First-principles data

iron cobalt germanide (Fe$_4$CoGe) (space group P4/mmm, no. 123), double counting: fixed, bands: r2scan, kelvin: 600 | r²SCAN+DMFT at 600 K with a fixed double counting, paramagnetic, with an assumed rate for phonons | paramagnetic-state electrical resistivity at 600 K from dynamical mean-field theory 124 micro-ohm cm | thermopower S (DMFT, PM phase, 600 K) 5 μV/K
intermetallic MnCoAl$_2$ (space group I4/mmm, no. 139), j: 0.88, double counting: fixed, bands: r2scan, kelvin: 600 | r²SCAN+DMFT at 600 K with J = 0.88 eV and a fixed double counting, paramagnetic, with an assumed rate for phonons | paramagnetic-state electrical resistivity at 600 K from dynamical mean-field theory 117 micro-ohm cm | thermopower S (DMFT, PM phase, 600 K) -8 μV/K